Computed values

α-spodumene (AlLiSi2O6); PBE0; volume of the unit cell (Z = 4) 390.0 Å³